{"formula": "La₂Y₂PSbBi₂", "sg": "P2/m", "case": "(100)-plane biaxial strain: +1.2%", "xc": "r2SCAN", "lowest optical phonon at the zone centre (negative if imaginary) [cm⁻¹]": 54.55}
{"formula": "LaMg₂AuGa intermetallic", "sg": "I4mm", "xc": "r2SCAN", "mean Bader basin volume (La) [Å³]": 24.8, "mean Bader basin volume (Mg) [Å³]": 7.6, "mean Bader basin volume (Au) [Å³]": 40.1, "mean Bader basin volume (Ga) [Å³]": 35.1}
{"formula": "ordered In₀.₅Al₀.₅Te", "sg": "Cm", "xc": "HSE06", "energy of formation [eV/atom]": -0.5}
{"formula": "barium manganese scandium oxide (Ba₄Mn₃ScO₁₂)", "sg": "R-3m", "case": "300 K", "xc": "r2SCAN+U", "frequency below which heat is carried in 100 nm grains (50%) [cm-1]": 64, "frequency below which heat is carried in 100 nm grains (90%) [cm-1]": 242}